Computed values

## NaTb(SO<sub>4</sub>)<sub>2</sub>·H<sub>2</sub>O (space group P3<sub>1</sub>21)
DFT (r2SCAN) results
average ion-clamped dielectric constant: 2.56

## La<sub>3</sub>SbS<sub>6</sub> (space group Cmc2<sub>1</sub>)
r²SCAN+rVV10 and r²SCAN results
average ion-clamped dielectric constant: 6.99